Calculations on Al3VO6 (R3) with r2SCAN+U, with HSE06's ε∞ yield a highest vibration at Γ, with the longitudinal shift of 859 cm⁻¹ and a largest principal refractive index of 1.89.
With r2SCAN+U, with HSE06's ε∞, we obtain for α-copper(II) orthovanadate (P-1) a highest vibration at Γ, with the longitudinal shift of 985 cm⁻¹.